diffusion Monte Carlo on cohesion (with LDA's fixed nodes, against r²SCAN+rVV10) gives Sc2Se3 (scandium(III) selenide) (Fddd) a change in cohesive energy on going from DFT to diffusion QMC of -0.29 eV per atom. diffusion Monte Carlo on cohesion (with LDA's fixed nodes, against r²SCAN) gives pyrochlore scandium disilicate (Fd-3m) a change in cohesive energy on going from DFT to diffusion QMC of -0.03 eV per atom. diffusion Monte Carlo on cohesion (with LDA's fixed nodes, against r²SCAN+rVV10) predicts that PON (I212121) has a change in cohesive energy on going from DFT to diffusion QMC of -0.15 eV per atom.